Calculated properties

Q: What does r²SCAN give for TaGe2 (space group P6222) (wavelength: 633, thickness: 10)?
A: The b* (yellowness/blueness) is 1, the CIELAB chroma is 2, the solar absorptivity of a planar surface is 45 %, the visible light transmission (VLT) at 10 nm film thickness is 12 %, the hyperbolic bandwidth is 0.00 eV and the difference in reflectivity between polarization directions at a wavelength of 633 nm is 4 points.